- Sr2ThC6 [C2/c]: r2SCAN+rVV10 total magnetic moment per formula unit 0.00 μB
- CsSnSe2S [P-1]: r2SCAN+rVV10 total magnetic moment per formula unit 0.00 μB